{"compound": "Sr3Ca5Mn5Ti3O24", "space_group": "P1", "method": "r2SCAN+U", "K/μ": 1.74, "compressional wave velocity [km s⁻¹]": 8.31, "transverse sound velocity [km s⁻¹]": 4.74, "mean acoustic wave velocity [km s⁻¹]": 5.27, "Debye temperature TD [K]": 707, "amorphous limit of the lattice thermal conductivity [W/(m·K)]": 2.0}
{"compound": "cubic intermetallic La3Bi", "space_group": "Pm-3m, No. 221", "method": "r2SCAN+rVV10", "remark": "metallic, and in good metals electrons carry most of the heat", "K/μ": 1.97, "compressional wave velocity [km s⁻¹]": 3.12, "transverse sound velocity [km s⁻¹]": 1.72, "mean acoustic wave velocity [km s⁻¹]": 1.92, "Debye temperature TD [K]": 180, "amorphous limit of the lattice thermal conductivity [W/(m·K)]": 0.36}
{"compound": "rhombohedral intermetallic SrPd2Zn", "space_group": "R-3m, No. 166", "method": "r2SCAN", "K/μ": 2.49, "compressional wave velocity [km s⁻¹]": 4.16, "transverse sound velocity [km s⁻¹]": 2.13, "mean acoustic wave velocity [km s⁻¹]": 2.38, "Debye temperature TD [K]": 265, "amorphous limit of the lattice thermal conductivity [W/(m·K)]": 0.65}
{"compound": "orthorhombic lanthanum iridium germanide (LaIrGe2)", "space_group": "Cmcm, No. 63", "method": "r2SCAN", "remark": "metallic, and in good metals electrons carry most of the heat", "K/μ": 2.61, "compressional wave velocity [km s⁻¹]": 4.25, "transverse sound velocity [km s⁻¹]": 2.14, "mean acoustic wave velocity [km s⁻¹]": 2.40, "Debye temperature TD [K]": 259, "amorphous limit of the lattice thermal conductivity [W/(m·K)]": 0.63}
{"compound": "orthorhombic Zr2MoO4(PO4)2 (zirconium molybdate phosphate)", "space_group": "Pbcn, No. 60", "method": "r2SCAN", "K/μ": 1.86, "compressional wave velocity [km s⁻¹]": 5.90, "transverse sound velocity [km s⁻¹]": 3.30, "mean acoustic wave velocity [km s⁻¹]": 3.67, "Debye temperature TD [K]": 436, "amorphous limit of the lattice thermal conductivity [W/(m·K)]": 1.1}
{"compound": "orthorhombic intermetallic RhPdZnIn", "space_group": "Pmmm, No. 47", "method": "r2SCAN", "remark": "metallic, and in good metals electrons carry most of the heat", "K/μ": 2.52, "compressional wave velocity [km s⁻¹]": 4.86, "transverse sound velocity [km s⁻¹]": 2.48, "mean acoustic wave velocity [km s⁻¹]": 2.77, "Debye temperature TD [K]": 333, "amorphous limit of the lattice thermal conductivity [W/(m·K)]": 0.89}
{"compound": "WO2", "space_group": "P42/mnm", "method": "r2SCAN+U", "remark": "metallic, and in good metals electrons carry most of the heat", "K/μ": 2.62, "compressional wave velocity [km s⁻¹]": 6.20, "transverse sound velocity [km s⁻¹]": 3.12, "mean acoustic wave velocity [km s⁻¹]": 3.49, "Debye temperature TD [K]": 458, "amorphous limit of the lattice thermal conductivity [W/(m·K)]": 1.3}
{"compound": "orthorhombic intermetallic CaY2Au3In3", "space_group": "Amm2, No. 38", "method": "r2SCAN", "remark": "metallic, and in good metals electrons carry most of the heat", "K/μ": 2.08, "compressional wave velocity [km s⁻¹]": 3.82, "transverse sound velocity [km s⁻¹]": 2.07, "mean acoustic wave velocity [km s⁻¹]": 2.31, "Debye temperature TD [K]": 242, "amorphous limit of the lattice thermal conductivity [W/(m·K)]": 0.55}
{"compound": "CuScSnS3", "space_group": "Cmc21", "method": "r2SCAN", "K/μ": 1.44, "compressional wave velocity [km s⁻¹]": 4.46, "transverse sound velocity [km s⁻¹]": 2.68, "mean acoustic wave velocity [km s⁻¹]": 2.96, "Debye temperature TD [K]": 323, "amorphous limit of the lattice thermal conductivity [W/(m·K)]": 0.73}
{"compound": "hexagonal CaO (calcium oxide)", "space_group": "P6_3/mmc, No. 194", "method": "r2SCAN", "K/μ": 2.60, "compressional wave velocity [km s⁻¹]": 7.07, "transverse sound velocity [km s⁻¹]": 3.56, "mean acoustic wave velocity [km s⁻¹]": 4.00, "Debye temperature TD [K]": 469, "amorphous limit of the lattice thermal conductivity [W/(m·K)]": 1.2, "lab value": "CaO (Fm-3m): transverse speed of sound = 4.905 km/s (300 K, isotropic average from elastic moduli), Debye temperature = 670 K (298 K, from elastic constants); CaO (rock salt, Fm-3m): longitudinal speed of sound = 8.155 km/s (298 K, Hill average of single-crystal constants, ultrasonic pulse)"}
{"compound": "trigonal BaPdAsO6", "space_group": "P312, No. 149", "method": "r2SCAN", "remark": "metallic, and in good metals electrons carry most of the heat", "K/μ": 2.92, "compressional wave velocity [km s⁻¹]": 5.40, "transverse sound velocity [km s⁻¹]": 2.62, "mean acoustic wave velocity [km s⁻¹]": 2.94, "Debye temperature TD [K]": 360, "amorphous limit of the lattice thermal conductivity [W/(m·K)]": 1.0}
{"compound": "rock-salt LaP", "space_group": "Fm-3m", "method": "r2SCAN+rVV10", "K/μ": 1.61, "compressional wave velocity [km s⁻¹]": 5.30, "transverse sound velocity [km s⁻¹]": 3.09, "mean acoustic wave velocity [km s⁻¹]": 3.43, "Debye temperature TD [K]": 338, "amorphous limit of the lattice thermal conductivity [W/(m·K)]": 0.70}
{"compound": "Ca3AgAl3Si2", "space_group": "P-62m", "method": "r2SCAN", "remark": "metallic, and in good metals electrons carry most of the heat", "K/μ": 1.23, "compressional wave velocity [km s⁻¹]": 6.52, "transverse sound velocity [km s⁻¹]": 4.08, "mean acoustic wave velocity [km s⁻¹]": 4.49, "Debye temperature TD [K]": 488, "amorphous limit of the lattice thermal conductivity [W/(m·K)]": 1.1}
{"compound": "hexagonal intermetallic YAu2Ga", "space_group": "P6_3/mmc, No. 194", "method": "r2SCAN", "remark": "metallic, and in good metals electrons carry most of the heat", "K/μ": 2.83, "compressional wave velocity [km s⁻¹]": 3.75, "transverse sound velocity [km s⁻¹]": 1.84, "mean acoustic wave velocity [km s⁻¹]": 2.06, "Debye temperature TD [K]": 226, "amorphous limit of the lattice thermal conductivity [W/(m·K)]": 0.56}
{"compound": "monoclinic intermetallic Pd5Pt5Al2", "space_group": "C2/m, No. 12", "method": "r2SCAN", "remark": "metallic, and in good metals electrons carry most of the heat", "K/μ": 3.29, "compressional wave velocity [km s⁻¹]": 4.52, "transverse sound velocity [km s⁻¹]": 2.10, "mean acoustic wave velocity [km s⁻¹]": 2.37, "Debye temperature TD [K]": 287, "amorphous limit of the lattice thermal conductivity [W/(m·K)]": 0.81}
{"compound": "triclinic scandium niobium oxide (Sc11Nb3O24)", "space_group": "P1, No. 1", "method": "r2SCAN", "K/μ": 2.24, "compressional wave velocity [km s⁻¹]": 8.08, "transverse sound velocity [km s⁻¹]": 4.27, "mean acoustic wave velocity [km s⁻¹]": 4.78, "Debye temperature TD [K]": 632, "amorphous limit of the lattice thermal conductivity [W/(m·K)]": 1.8}
{"compound": "monoclinic C14H8AgN5", "space_group": "C2/c, No. 15", "method": "r2SCAN+rVV10", "K/μ": 2.53, "compressional wave velocity [km s⁻¹]": 4.09, "transverse sound velocity [km s⁻¹]": 2.08, "mean acoustic wave velocity [km s⁻¹]": 2.33, "Debye temperature TD [K]": 316, "amorphous limit of the lattice thermal conductivity [W/(m·K)]": 0.95}
{"compound": "orthorhombic Li4SnS4 (lithium orthothiostannate)", "space_group": "Pnma, No. 62", "method": "r2SCAN", "K/μ": 2.04, "compressional wave velocity [km s⁻¹]": 4.64, "transverse sound velocity [km s⁻¹]": 2.53, "mean acoustic wave velocity [km s⁻¹]": 2.82, "Debye temperature TD [K]": 310, "amorphous limit of the lattice thermal conductivity [W/(m·K)]": 0.74}
{"compound": "hexagonal intermetallic Sc6CoGa2", "space_group": "P-62m, No. 189", "method": "r2SCAN", "remark": "metallic, and in good metals electrons carry most of the heat", "K/μ": 1.99, "compressional wave velocity [km s⁻¹]": 5.49, "transverse sound velocity [km s⁻¹]": 3.01, "mean acoustic wave velocity [km s⁻¹]": 3.36, "Debye temperature TD [K]": 366, "amorphous limit of the lattice thermal conductivity [W/(m·K)]": 0.86}
{"compound": "YbZn2P2", "space_group": "P-3m1", "method": "r2SCAN", "K/μ": 1.59, "compressional wave velocity [km s⁻¹]": 4.68, "transverse sound velocity [km s⁻¹]": 2.74, "mean acoustic wave velocity [km s⁻¹]": 3.03, "Debye temperature TD [K]": 342, "amorphous limit of the lattice thermal conductivity [W/(m·K)]": 0.81}
{"compound": "trigonal rubidium zinc nickel fluoride (Rb3ZnNi2F9)", "space_group": "P-3m1, No. 164", "method": "r2SCAN+U", "K/μ": 1.89, "compressional wave velocity [km s⁻¹]": 5.41, "transverse sound velocity [km s⁻¹]": 3.01, "mean acoustic wave velocity [km s⁻¹]": 3.35, "Debye temperature TD [K]": 418, "amorphous limit of the lattice thermal conductivity [W/(m·K)]": 1.1}
{"compound": "YAg2SnS4", "space_group": "P2/m", "method": "r2SCAN", "remark": "metallic, and in good metals electrons carry most of the heat", "K/μ": 3.07, "compressional wave velocity [km s⁻¹]": 4.35, "transverse sound velocity [km s⁻¹]": 2.07, "mean acoustic wave velocity [km s⁻¹]": 2.33, "Debye temperature TD [K]": 252, "amorphous limit of the lattice thermal conductivity [W/(m·K)]": 0.62}
{"compound": "tetragonal ordered Ba0.5Ca0.5Te2", "space_group": "P4/nbm, No. 125", "method": "r2SCAN+rVV10", "K/μ": 1.70, "compressional wave velocity [km s⁻¹]": 3.47, "transverse sound velocity [km s⁻¹]": 1.99, "mean acoustic wave velocity [km s⁻¹]": 2.21, "Debye temperature TD [K]": 202, "amorphous limit of the lattice thermal conductivity [W/(m·K)]": 0.39}
{"compound": "BaSrAgZn", "space_group": "Amm2", "method": "r2SCAN", "remark": "metallic, and in good metals electrons carry most of the heat", "K/μ": 2.83, "compressional wave velocity [km s⁻¹]": 2.64, "transverse sound velocity [km s⁻¹]": 1.29, "mean acoustic wave velocity [km s⁻¹]": 1.45, "Debye temperature TD [K]": 133, "amorphous limit of the lattice thermal conductivity [W/(m·K)]": 0.28}
{"compound": "CaFeSi2O6", "space_group": "C2/c", "method": "r2SCAN+U", "K/μ": 2.28, "compressional wave velocity [km s⁻¹]": 7.12, "transverse sound velocity [km s⁻¹]": 3.74, "mean acoustic wave velocity [km s⁻¹]": 4.19, "Debye temperature TD [K]": 555, "amorphous limit of the lattice thermal conductivity [W/(m·K)]": 1.6}
{"compound": "Y2Zn5Ga3", "space_group": "P-4m2", "method": "r2SCAN", "remark": "metallic, and in good metals electrons carry most of the heat", "K/μ": 2.06, "compressional wave velocity [km s⁻¹]": 4.62, "transverse sound velocity [km s⁻¹]": 2.51, "mean acoustic wave velocity [km s⁻¹]": 2.80, "Debye temperature TD [K]": 319, "amorphous limit of the lattice thermal conductivity [W/(m·K)]": 0.78}
{"compound": "orthorhombic BaLaAgTe2Se", "space_group": "Cmcm, No. 63", "method": "r2SCAN+rVV10", "K/μ": 1.75, "compressional wave velocity [km s⁻¹]": 3.46, "transverse sound velocity [km s⁻¹]": 1.97, "mean acoustic wave velocity [km s⁻¹]": 2.19, "Debye temperature TD [K]": 206, "amorphous limit of the lattice thermal conductivity [W/(m·K)]": 0.41}
{"compound": "HfSnBi", "space_group": "P4/nmm", "method": "r2SCAN+rVV10", "remark": "metallic, and in good metals electrons carry most of the heat", "K/μ": 1.66, "compressional wave velocity [km s⁻¹]": 3.80, "transverse sound velocity [km s⁻¹]": 2.20, "mean acoustic wave velocity [km s⁻¹]": 2.44, "Debye temperature TD [K]": 250, "amorphous limit of the lattice thermal conductivity [W/(m·K)]": 0.54}
{"compound": "hexagonal chromium zinc gallium carbide (Cr4ZnGaC2)", "space_group": "P-6m2, No. 187", "method": "r2SCAN", "remark": "metallic, and in good metals electrons carry most of the heat", "K/μ": 1.56, "compressional wave velocity [km s⁻¹]": 6.27, "transverse sound velocity [km s⁻¹]": 3.69, "mean acoustic wave velocity [km s⁻¹]": 4.08, "Debye temperature TD [K]": 532, "amorphous limit of the lattice thermal conductivity [W/(m·K)]": 1.5}
{"compound": "orthorhombic hafnium titanium zinc nitride (HfTiZnN)", "space_group": "Cmcm, No. 63", "method": "r2SCAN", "remark": "metallic, and in good metals electrons carry most of the heat", "K/μ": 1.48, "compressional wave velocity [km s⁻¹]": 5.88, "transverse sound velocity [km s⁻¹]": 3.50, "mean acoustic wave velocity [km s⁻¹]": 3.88, "Debye temperature TD [K]": 483, "amorphous limit of the lattice thermal conductivity [W/(m·K)]": 1.3}
{"compound": "Zn2SnS4", "space_group": "I-42m", "method": "r2SCAN", "K/μ": 1.70, "compressional wave velocity [km s⁻¹]": 4.34, "transverse sound velocity [km s⁻¹]": 2.49, "mean acoustic wave velocity [km s⁻¹]": 2.77, "Debye temperature TD [K]": 292, "amorphous limit of the lattice thermal conductivity [W/(m·K)]": 0.65}
{"compound": "orthorhombic C16H8S3", "space_group": "Pmn2_1, No. 31", "method": "r2SCAN+rVV10", "K/μ": 2.17, "compressional wave velocity [km s⁻¹]": 3.67, "transverse sound velocity [km s⁻¹]": 1.96, "mean acoustic wave velocity [km s⁻¹]": 2.19, "Debye temperature TD [K]": 293, "amorphous limit of the lattice thermal conductivity [W/(m·K)]": 0.85}